Calculations on Ta2V3Mo6 (C2/m) with r²SCAN yield an average Ta Bader charge of 0.11 e, an average V Bader charge of 0.60 e and an average Mo Bader charge of -0.34 e.
With r²SCAN+rVV10, we obtain for the 121Sb nuclear gamma resonance (NGR) spectrum of monoclinic Cl6Cs2KSb (P21/c, #14) an isomer shift (IS) at the Sb site relative to InSb of -10.93 mm/s, an antimony nuclear quadrupole coupling e²Qq of 0.15 mm/s, an EFG tensor eigenvalue Vzz for Sb of -0.33 ×10²¹ V/m² and an electric field gradient asymmetry η at the antimony nucleus of 0.82.
With r²SCAN with HSE06 band edges, we obtain for the Si vacancy (VSi) in tetragonal CuInS4Si (I-4, #82) (in the growth that favours it most) (remark: further charges may be stable) an energy of defect formation with the Fermi level at the gap centre of 1.75 eV.
With HSE06 with spin–orbit coupling, we obtain for CB electrons in monoclinic La2O9Ti3 (C2/m, #12) a Seebeck coefficient (1e+18 cm⁻³ doping, 300 K) of -532 μV/K, a Seebeck coefficient (1e+19 cm⁻³ doping, 300 K) of -334 μV/K, a Seebeck coefficient (1e+20 cm⁻³ doping, 300 K) of -146 μV/K and a Seebeck coefficient (1e+21 cm⁻³ doping, 300 K) of -34 μV/K.